When tetragonal CuIn3P2S2 (space group P-4m2) is calculated with DFT-HSE06, the theoretical band gap is 1.03 eV.
We ran HSE06 + spin-orbit coupling on valence-band holes in NASICON LiTi2(PO4)3 and found that its Seebeck coefficient at 900 K (doping 1e+18 per cm³) is 730 μV/K, its Seebeck coefficient at 900 K (doping 1e+19 per cm³) is 532 μV/K, its Seebeck coefficient at 900 K (doping 1e+20 per cm³) is 334 μV/K and its Seebeck coefficient at 900 K (doping 1e+21 per cm³) is 143 μV/K.
When ZnMoO4·H2O (space group C2/c) is calculated with r2SCAN shifted to the HSE06 gap, the onset of direct absorption at 1 per μm is 5.17 eV, the theoretical onset above band gap is 0.29 eV, the onset of direct absorption at 10 per μm is 5.40 eV, the direct absorption at 589 nm is 0.00 per μm and the efficiency of an ideal solar cell 0.5 μm thick by direct absorption is 0.0 %.
When trigonal Sc2Cu6Al (space group P-3m1) is calculated with DFT-r2SCAN, the permittivity at 633 nm (ε1) is -12 and the permittivity at 633 nm (ε2) is 11.
We ran DFT-r2SCAN on tetragonal SrPd2SnBi (space group P4/nmm) and found that its reflectance (450 nm) is 29 %, its reflectance (550 nm) is 58 %, its reflectance (633 nm) is 67 % and its reflectance (650 nm) is 67 %.
When rhombohedral FeIr2Cu (space group R-3m) is calculated with DFT-r2SCAN, the states at Fermi level with spin-orbit coupling is 0.79 per eV per atom and the cohesive energy with spin-orbit coupling is 5.36 eV/atom.
When triclinic C20H32Ag2N6O6P2 (space group P-1) is calculated with r2SCAN+rVV10, the elastic constant (C24) is 5.0 GPa, the elastic constant (C25) is -1.9 GPa, the elastic constant (C26) is -3.8 GPa, the elastic constant (C34) is -1.2 GPa, the elastic constant (C35) is -1.3 GPa and the elastic constant (C36) is 0.1 GPa.
We ran DFT-r2SCAN on cubic TaMnFeSn (space group F-43m) and found that its log moment slope with log volume is 1.61 and its hydrostatic bulk modulus is 144 GPa.